First-principles data

Within r²SCAN, EuYPb6 (P4/mmm) is found to have an E_above_hull of 4 meV atom⁻¹, an E$_{coh}$ of 3.33 eV per atom, a N(E$_F$) of 0.65 per eV per atom, an unrenormalized Sommerfeld coefficient γ$_0$ of 12.24 mJ/(mol K²), a crystallographic density D$_x$ of 10.51 g/cm^3 and a SOC-corrected formation energy of -0.455 eV per atom.